compound	space group	functional	result
ScHf2NbO8	No. 35	MACE-MPA-0 (machine-learned potential)	cell volume V (24 atoms) 300.7 Å³
Bi3Sb2Te5	No. 166	PET-OMat-S (machine-learned potential)	cell volume V (hexagonal axes) 959.4 Å³; number of atoms in the cell 30
MnCo7As24	No. 148	DFT-r2SCAN	cell volume V (hexagonal axes, Z = 3) 1678 Å³
LiCoGa2	Fm-3m	DFT-r2SCAN	cell volume V 197.6 Å³; number of formula units Z 4
C3S8	No. 2	optB88-vdW	cell volume V 450.5 Å³; number of formula units Z 2
Na3La2PrTe6	No. 12	r2SCAN+rVV10	cell volume V (Z = 2) 812.6 Å³; volume per atom 33.86 Å³
Ba2Au3In4Ga	P-4m2	PET-OMat-S (machine-learned potential)	cell volume V (Z = 1) 272.9 Å³
MgIn2S4	Imma	DFT-r2SCAN	cell volume V 621.6 Å³; number of formula units Z 4
CsNaOsO4	No. 82	DFT-r2SCAN	cell volume V (Z = 2) 327.2 Å³
Hg2ZnO3	No. 7	r2SCAN+rVV10	cell volume V (Z = 12) 1028 Å³
CH5N5O6PbS	P-1	r2SCAN+rVV10	cell volume V (Z = 2) 432.4 Å³; volume per atom 11.38 Å³
4H-Ge	No. 194	r2SCAN+rVV10	cell volume V (8 atoms) 180.8 Å³; volume per atom 22.60 Å³
SrCaO2	P4/mmm	DFT-r2SCAN	cell volume V 62.79 Å³; number of atoms in the cell 4
GaAlSiO	No. 156	DFT-PBE	cell volume V (4 atoms) 74.26 Å³
Li4CoCrO6	No. 5	r2SCAN+U	cell volume V 196.1 Å³; number of formula units Z 2
Zr3NbC4	No. 12	DFT-r2SCAN	cell volume V 200.8 Å³; number of atoms in the cell 16